Compound; Symmetry; Case; Theory; Remark; Result
NH₄CsF₂; Pnma; mobile electrons; r2SCAN with spin–orbit coupling; -; "(S²σ/τ)_max at room temperature 3.0 ×10¹⁰ W/(m K² s); (S²σ/τ)_max at T = 600 K 8.5 ×10¹⁰ W/(m K² s); (S²σ/τ)_max at T = 900 K 15 ×10¹⁰ W/(m K² s)"
NaCl-type CaSe; -; holes in the valence band; r2SCAN with spin–orbit coupling; -; "(S²σ/τ)_max at room temperature 5.7 ×10¹⁰ W/(m K² s); (S²σ/τ)_max at T = 600 K 15 ×10¹⁰ W/(m K² s); (S²σ/τ)_max at T = 900 K 30 ×10¹⁰ W/(m K² s)"
2H-CuAlO₂; P6₃/mmc; mobile electrons; HSE06 with spin–orbit coupling; -; (S²σ/τ)_max at T = 900 K 70 ×10¹⁰ W/(m K² s)
Ba₂SrWO₆; C2/m; holes in the valence band; r2SCAN with spin–orbit coupling; -; "(S²σ/τ)_max at room temperature 13 ×10¹⁰ W/(m K² s); (S²σ/τ)_max at T = 600 K 20 ×10¹⁰ W/(m K² s); (S²σ/τ)_max at T = 900 K 25 ×10¹⁰ W/(m K² s)"
Ag₃Sc₃TiS₈; R3̄m; holes in the valence band; r2SCAN with spin–orbit coupling; The undoped crystal's own electrons and holes change the coefficient by 10 μV/K or more up to 10¹⁹ per cm³ at 900 K, and the second set's often at heavier doping and lower temperature too. Those values hang on the gap, and on giving electrons and holes the same relaxation time. r2SCAN usually makes a gap too narrow. HSE06 gives these bands a gap of 1.61 eV; "(S²σ/τ)_max at room temperature 30 ×10¹⁰ W/(m K² s); (S²σ/τ)_max at T = 600 K 56 ×10¹⁰ W/(m K² s); (S²σ/τ)_max at T = 900 K 75 ×10¹⁰ W/(m K² s)"
HfSnO3; R-3; holes; HSE06 with spin–orbit coupling; -; "(S²σ/τ)_max at room temperature 3.0 ×10¹⁰ W/(m K² s); (S²σ/τ)_max at T = 600 K 8.1 ×10¹⁰ W/(m K² s); (S²σ/τ)_max at T = 900 K 14 ×10¹⁰ W/(m K² s)"
Ag₂HgSiS₄; Pmn2₁; mobile electrons; r2SCAN with spin–orbit coupling; -; "(S²σ/τ)_max at room temperature 1.8 ×10¹⁰ W/(m K² s); (S²σ/τ)_max at T = 600 K 4.9 ×10¹⁰ W/(m K² s); (S²σ/τ)_max at T = 900 K 9.3 ×10¹⁰ W/(m K² s)"
Sr₂ZrGeO₆; Fm3̄m; mobile electrons; r2SCAN with spin–orbit coupling; -; max. power factor/τ (Seebeck magnitude ≥ 100 μV/K, T = 300 K) 12 ×10¹⁰ W/(m K² s)
β-Al2TiO5; Cmcm; electrons; HSE06 with spin–orbit coupling; -; "(S²σ/τ)_max at room temperature 7.1 ×10¹⁰ W/(m K² s); (S²σ/τ)_max at T = 600 K 23 ×10¹⁰ W/(m K² s); (S²σ/τ)_max at T = 900 K 32 ×10¹⁰ W/(m K² s)"
HoSe2; P4/nmm; holes; r2SCAN with spin–orbit coupling; The undoped crystal's own electrons and holes change the coefficient by 10 μV/K or more up to 10²⁰ per cm³ at 300 K, up to 10²¹ at 600 K and up to 10²¹ at 900 K, and the second set's often at heavier doping and lower temperature too. Those values hang on the overlap, and on giving electrons and holes the same relaxation time. r2SCAN can close a real gap; "(S²σ/τ)_max at room temperature 0.076 ×10¹⁰ W/(m K² s); (S²σ/τ)_max at T = 600 K 0.041 ×10¹⁰ W/(m K² s); (S²σ/τ)_max at T = 900 K 0.11 ×10¹⁰ W/(m K² s)"
ordered Mg₀.₇₅Zn₀.₂₅Te; P4̄3m; mobile electrons; r2SCAN with spin–orbit coupling; -; "(S²σ/τ)_max at room temperature 3.7 ×10¹⁰ W/(m K² s); (S²σ/τ)_max at T = 600 K 9.9 ×10¹⁰ W/(m K² s); (S²σ/τ)_max at T = 900 K 22 ×10¹⁰ W/(m K² s)"
Cu₂BeSnS₄; I4̄2m; holes in the valence band; r2SCAN with spin–orbit coupling; The undoped crystal's own electrons and holes change the coefficient by 10 μV/K or more up to 10¹⁹ per cm³ at 600 K and up to 10²⁰ at 900 K, and the second set's often at heavier doping and lower temperature too. Those values, of which some even have their sign reversed, hang on the gap, and on giving electrons and holes the same relaxation time. r2SCAN usually makes a gap too narrow. HSE06 gives these bands a gap of 1.16 eV; "(S²σ/τ)_max at room temperature 9.5 ×10¹⁰ W/(m K² s); (S²σ/τ)_max at T = 600 K 34 ×10¹⁰ W/(m K² s); (S²σ/τ)_max at T = 900 K 58 ×10¹⁰ W/(m K² s)"
Ag₆CrSiO₈; I4₁/amd; mobile electrons; HSE06 with spin–orbit coupling; -; "(S²σ/τ)_max at room temperature 3.1 ×10¹⁰ W/(m K² s); (S²σ/τ)_max at T = 600 K 8.4 ×10¹⁰ W/(m K² s); (S²σ/τ)_max at T = 900 K 16 ×10¹⁰ W/(m K² s)"
Mg3TeSe2; Cc; electrons; HSE06 with spin–orbit coupling; -; "(S²σ/τ)_max at room temperature 3.6 ×10¹⁰ W/(m K² s); (S²σ/τ)_max at T = 600 K 13 ×10¹⁰ W/(m K² s); (S²σ/τ)_max at T = 900 K 26 ×10¹⁰ W/(m K² s)"
AgAuIn₂O₄; P6̄m2; holes in the valence band; r2SCAN with spin–orbit coupling; The undoped crystal's own electrons and holes change the coefficient by 10 μV/K or more up to 10²⁰ per cm³ at 300 K, up to 10²¹ at 600 K and up to 10²¹ at 900 K, and the second set's often at heavier doping and lower temperature too. Those values hang on the overlap, and on giving electrons and holes the same relaxation time. r2SCAN can close a real gap. HSE06 gives these bands a gap of 0.59 eV; "(S²σ/τ)_max at room temperature 26 ×10¹⁰ W/(m K² s); (S²σ/τ)_max at T = 600 K 41 ×10¹⁰ W/(m K² s); (S²σ/τ)_max at T = 900 K 44 ×10¹⁰ W/(m K² s)"
TcP3; Pnma; electrons; r2SCAN with spin–orbit coupling; The undoped crystal's own electrons and holes change the coefficient by 10 μV/K or more up to 10¹⁹ per cm³ at 600 K and up to 10²⁰ at 900 K, and the second set's often at heavier doping and lower temperature too. Those values hang on the gap, and on giving electrons and holes the same relaxation time. r2SCAN usually makes a gap too narrow. HSE06 gives these bands a gap of 0.90 eV; "(S²σ/τ)_max at room temperature 21 ×10¹⁰ W/(m K² s); (S²σ/τ)_max at T = 600 K 55 ×10¹⁰ W/(m K² s); (S²σ/τ)_max at T = 900 K 78 ×10¹⁰ W/(m K² s)"
Sr₂Ca₃Sb₄; P2₁/c; holes in the valence band; HSE06 with spin–orbit coupling; -; max. power factor/τ (Seebeck magnitude ≥ 100 μV/K, T = 300 K) 8.1 ×10¹⁰ W/(m K² s)
La₃AuSnS₇; P6₃; mobile electrons; HSE06 with spin–orbit coupling; -; "(S²σ/τ)_max at room temperature 8.6 ×10¹⁰ W/(m K² s); (S²σ/τ)_max at T = 600 K 18 ×10¹⁰ W/(m K² s); (S²σ/τ)_max at T = 900 K 22 ×10¹⁰ W/(m K² s)"
Ag₂BiScSe₄; P2/m; holes in the valence band; r2SCAN with spin–orbit coupling; The undoped crystal's own electrons and holes change the coefficient by 10 μV/K or more up to 10¹⁸ per cm³ at 600 K and up to 10¹⁹ at 900 K, and the second set's often at heavier doping and lower temperature too. Those values hang on the gap, and on giving electrons and holes the same relaxation time. r2SCAN usually makes a gap too narrow. HSE06 gives these bands a gap of 0.70 eV; "(S²σ/τ)_max at room temperature 22 ×10¹⁰ W/(m K² s); (S²σ/τ)_max at T = 600 K 51 ×10¹⁰ W/(m K² s); (S²σ/τ)_max at T = 900 K 75 ×10¹⁰ W/(m K² s)"
Hg₂BeTe₃; Cmc2₁; holes in the valence band; r2SCAN with spin–orbit coupling; The undoped crystal's own electrons and holes change the coefficient by 10 μV/K or more up to 10¹⁸ per cm³ at 900 K, and the second set's often at heavier doping and lower temperature too. Those values hang on the gap, and on giving electrons and holes the same relaxation time. r2SCAN usually makes a gap too narrow. HSE06 gives these bands a gap of 0.93 eV; "(S²σ/τ)_max at room temperature 3.7 ×10¹⁰ W/(m K² s); (S²σ/τ)_max at T = 600 K 12 ×10¹⁰ W/(m K² s); (S²σ/τ)_max at T = 900 K 21 ×10¹⁰ W/(m K² s)"
Al₂CTe; I4̄2d; mobile electrons; r2SCAN with spin–orbit coupling; The undoped crystal's own electrons and holes change the coefficient by 10 μV/K or more up to 10¹⁸ per cm³ at 900 K, and the second set's often at heavier doping and lower temperature too. Those values hang on the gap, and on giving electrons and holes the same relaxation time. r2SCAN usually makes a gap too narrow. HSE06 gives these bands a gap of 1.26 eV; "max. power factor/τ (Seebeck magnitude ≥ 100 μV/K, T = 600 K) 6.8 ×10¹⁰ W/(m K² s); max. power factor/τ (Seebeck magnitude ≥ 100 μV/K, T = 900 K) 15 ×10¹⁰ W/(m K² s)"
spinel MgGa₂O₄; Fd3̄m; mobile electrons; HSE06 with spin–orbit coupling; -; "(S²σ/τ)_max at room temperature 2.3 ×10¹⁰ W/(m K² s); (S²σ/τ)_max at T = 600 K 6.5 ×10¹⁰ W/(m K² s); (S²σ/τ)_max at T = 900 K 12 ×10¹⁰ W/(m K² s)"
SrSnTe₂; P4/mmm; holes in the valence band; HSE06 with spin–orbit coupling; -; "max. power factor/τ (Seebeck magnitude ≥ 100 μV/K, T = 300 K) 2.5 ×10¹⁰ W/(m K² s); max. power factor/τ (Seebeck magnitude ≥ 100 μV/K, T = 600 K) 44 ×10¹⁰ W/(m K² s); max. power factor/τ (Seebeck magnitude ≥ 100 μV/K, T = 900 K) 86 ×10¹⁰ W/(m K² s)"
HgVO3; P-1; electrons; r2SCAN with spin–orbit coupling; -; "(S²σ/τ)_max at room temperature 9.9 ×10¹⁰ W/(m K² s); (S²σ/τ)_max at T = 600 K 19 ×10¹⁰ W/(m K² s); (S²σ/τ)_max at T = 900 K 23 ×10¹⁰ W/(m K² s)"